The point defect Liᵢ in rocksalt ScN (space group Fm-3m) was studied in r2SCAN with HSE06 band edges, where its transition level above valence band (+1/0) equals 0.92 eV and its transition level below conduction band (+1/0) equals 0.00 eV. Within HSE, the point defect Te_Sb in Sr₂MgSb₂ (space group Cmc2₁) (at (0, 0.44, 0.79), Wyckoff 4a) is found to have a transition level above valence band (+1/0) of 1.34 eV and a transition level below conduction band (+1/0) of 0.02 eV. Within HSE, interstitial Se in Cd3BeSe4 (space group P-43m) is found to have a transition level above valence band (+1/0) of 0.44 eV, a transition level below conduction band (+1/0) of 1.68 eV, a transition level above valence band (0/-2) of 1.89 eV and a transition level below conduction band (0/-2) of 0.23 eV. The point defect V_Ti in rutile (TiO₂) was studied in HSE, where its transition level above valence band (+1/-4) equals 1.14 eV and its transition level below conduction band (+1/-4) equals 2.26 eV. Within r²SCAN, Zr on Te's site in amorphous TeO2 (mean over sites) (remark: the same calculation in HSE06 failed its lab check; a learned potential made the glass) is found to have a transition level above valence band (+1/0) of 0.28 eV and a transition level above valence band (0/-1) of 2.32 eV. Within PBE0, V_Al–Ca_Al in wurtzite AlN (space group P6₃mc) (remark: Ca_Al–v_Al can rearrange into a lower defect) is found to have a transition level above valence band (-2/-3) of 3.04 eV. The point defect Cu_Mg in kieserite (MgSO₄·H₂O) was studied in DD-RSH-CAM, where its transition level above valence band (+1/0) equals 1.21 eV, its transition level below conduction band (+1/0) equals 9.58 eV, its transition level above valence band (0/-1) equals 7.59 eV and its transition level below conduction band (0/-1) equals 3.20 eV. Within r2SCAN+rVV10 with HSE06 band edges, N on S's site in Hf3ZrS8 (space group R-3m) (site 18h at 0.17 0.83 0.09) is found to have a transition level above valence band (0/-1) of 0.03 eV and a transition level below conduction band (0/-1) of 1.67 eV. The point defect V_Pd in PdGeO₄ (space group C2/m) was studied in HSE, where its transition level above valence band (+1/0) equals 1.29 eV, its transition level below conduction band (+1/0) equals 1.82 eV, its transition level above valence band (0/-2) equals 2.53 eV and its transition level below conduction band (0/-2) equals 0.58 eV. Within r2SCAN+rVV10 with HSE06 band edges, the point defect Li_Cd in MgCd₃Te₄ (space group Amm2) (4e site (0.5, 0.25, 0.25)) is found to have a transition level above valence band (0/-1) of 0.07 eV and a transition level below conduction band (0/-1) of 1.85 eV. Within r2SCAN with HSE06 band edges, the point defect Oᵢ in Sc₃GaO₆ (space group R-3) (remark: further charges may be stable) is found to have a transition level above valence band (+1/0) of 0.99 eV, a transition level below conduction band (+1/0) of 5.27 eV, a transition level above valence band (0/-2) of 2.76 eV and a transition level below conduction band (0/-2) of 3.50 eV. Within r2SCAN with HSE06 band edges, C on As's site in CoAs2 (space group P21/c) (site 4e at 0.16 0.13 0.83) is found to have a transition level above valence band (0/-1) of 0.01 eV and a transition level below conduction band (0/-1) of 0.27 eV. Within HSE, the point defect Gd_W in WMoTe₂Se₂ (space group P-6m2) (remark: further charges may be stable; 4f levels left out) is found to have a transition level above valence band (0/-1) of 0.07 eV and a transition level below conduction band (0/-1) of 0.98 eV. Within r2SCAN with HSE06 band edges, the point defect F_S in Y₄Si₂O₇S₃ (space group I4₁/amd) (at (0, 0.75, 0.12), Wyckoff 4a) is found to have a transition level above valence band (+1/0) of 3.47 eV and a transition level below conduction band (+1/0) of 0.06 eV. Within r2SCAN with HSE06 band edges, Cl on O's site in Ca2Pt3O8 (space group R-3m) (site 6c at 0 0 0.1) (remark: further charges may be stable) is found to have a transition level above valence band (+1/0) of 1.08 eV, a transition level below conduction band (+1/0) of 1.83 eV, a transition level above valence band (0/-1) of 1.77 eV and a transition level below conduction band (0/-1) of 1.14 eV. Within DD-RSH-CAM, the point defect V_Mg in Sr₃MgPtO₆ (space group R-3c) (remark: further charges may be stable) is found to have a transition level above valence band (0/-1) of 1.46 eV, a transition level below conduction band (0/-1) of 4.68 eV, a transition level above valence band (-1/-2) of 1.93 eV and a transition level below conduction band (-1/-2) of 4.21 eV. Within r2SCAN with HSE06 band edges, the point defect Si_Al in defect chalcopyrite HgAl₂Se₄ (space group I-4) (2c (0, 0.5, 0.25)) is found to have a transition level above valence band (+1/0) of 2.39 eV and a transition level below conduction band (+1/0) of 0.02 eV. The point defect Tb_Cd in Cd₅SeS₄ (space group R3m) (at (0, 0, 0.8), Wyckoff 3a) was studied in HSE (remark: further charges may be stable; 4f levels left out), where its transition level above valence band (+1/0) equals 1.69 eV and its transition level below conduction band (+1/0) equals 0.02 eV. The point defect Co_Zn in ZnSiAsP (space group I2₁2₁2₁) was studied in HSE, where its transition level above valence band (0/-1) equals 1.34 eV and its transition level below conduction band (0/-1) equals 0.47 eV. Within r2SCAN with HSE06 band edges, F on S's site in Tb2S3 (space group Pnma) (site 4c at 0.27 0.25 0.2) (remark: 4f levels left out) is found to have a transition level above valence band (+1/0) of 1.30 eV and a transition level below conduction band (+1/0) of 0.02 eV. Within HSE, the point defect Ba_Cs in double perovskite Cs₂NaErCl₆ (remark: further charges may be stable; 4f levels left out) is found to have a transition level above valence band (+1/0) of 6.08 eV and a transition level below conduction band (+1/0) of 0.64 eV. Within DD-RSH-CAM, the point defect Hᵢ in AgBiF₄ (space group P4/mmm) is found to have a transition level above valence band (+1/-1) of 4.93 eV and a transition level below conduction band (+1/-1) of 1.17 eV. Within DD-RSH-CAM, interstitial Si in Ca2SiS4 (space group Pnma) is found to have a transition level above valence band (+4/+2) of 1.44 eV, a transition level below conduction band (+4/+2) of 3.84 eV, a transition level above valence band (+2/+1) of 2.59 eV, a transition level below conduction band (+2/+1) of 2.69 eV, a transition level above valence band (+1/0) of 2.67 eV and a transition level below conduction band (+1/0) of 2.62 eV. Within HSE, the point defect Mgᵢ in MgGa₄O₇ (space group C2/c) (remark: further charges may be stable) is found to have a transition level above valence band (+2/+1) of 4.35 eV, a transition level below conduction band (+2/+1) of 0.15 eV, a transition level above valence band (+1/0) of 4.47 eV and a transition level below conduction band (+1/0) of 0.04 eV.